- In3SbS2 in Immm, no. 71: DFT (r2SCAN) magnetic moment 0.00 μB/formula unit
- WN in Fm-3m: DFT (r2SCAN) net moment per formula unit 0.00 μB
- CrNiP in Pnma: DFT (r2SCAN) magnetic moment 3.01 μB/formula unit
- Cr2Te3Se in P21, no. 4: hybrid DFT (HSE06) (remark: another spin order may be lower) total spin moment 6.06 μB per formula unit